Crystal  Space group  Functional  Result  measured
KPu₂F₆  I4/mmm, no. 139  r²SCAN+U  saturation magnetic polarisation J_s 0.84 T; spin polarization at the Fermi level 100 %  -
Ca₃Zn₈Ga  R3m, no. 160  r²SCAN  hyperbolic bandwidth 0.00 eV; absorptive part ε_2 of the interband dielectric function averaged from 800 to 2500 nm 70  -
C₆H₉GdO₉  P2₁, no. 4  HSE06  calculated energy band gap 6.42 eV  -
La₂In₈Ga  P4/mmm, no. 123  r²SCAN  nearest-neighbour In–Ga distance 2.89 Å; smallest indium–indium separation d_min 3.13 Å; nearest-neighbour La–In distance 3.33 Å  -
Li3NiH6  C2/m  PBEsol+DMFT  long-time d-shell moment in the paramagnet (maximum over sites) 0.088 μB; largest instantaneous d-shell moment m_inst 0.987 μB; mass enhancement m*/m 1.110  -
Mn3Co  P-4m2  PBEsol+DMFT  long-time d-shell moment in the paramagnet (maximum over sites) 0.672 μB; largest instantaneous d-shell moment m_inst 2.137 μB; mass enhancement m*/m 1.811  -
selenium  Cmcm, no. 63  vdW-DF3-opt1  calculated energy band gap 0.60 eV  Se (P3121): band gap = 1.74 eV
wurtzite-stannite Cu₂CdSiSe₄  -  r²SCAN  minimum optical phonon frequency ω_min at the Γ point (imaginary modes negative) 40.82 cm⁻¹  -
Pb₇SnTe₈ (1 1̄ 2)  P1̄, no. 2  r²SCAN+rVV10  γ_surf 0.32 J/m^2  -
YMgNi₁₇  R3m, no. 160  r²SCAN  principal component of the electric field gradient at the yttrium site 3.23 ×10²¹ V/m²; EFG asymmetry parameter η at the Y site 0.00; principal component of the electric field gradient at the magnesium site 0.50 ×10²¹ V/m²; EFG asymmetry parameter η at the Mg site 0.00; modulus of the magnesium nuclear quadrupole coupling e²Qq/h 2.40 MHz; highest Mg NQR frequency 0.719 MHz  -
NiO (100)/Pb₂ZrTiO₆ (110) [perovskite (100)] interface  -  r²SCAN+rVV10  work of interfacial separation 2.30 J/m^2; shortest interatomic distance across the interface 2.10 Å; interface dipole potential 0.582 eV  -
Ag₂MnFe₂(PO₄)₃  C2/c, no. 15  r²SCAN+U  dE_g/dP 7.0 meV/GPa; calculated ∂E_g/∂(ln V) -0.88 eV; calculated hydrostatic deformation potential of the lowest direct gap (dE/d ln V) -0.88 eV; logarithmic derivative of the magnetic moment with respect to volume 0.05; bulk modulus of elasticity 127 GPa  -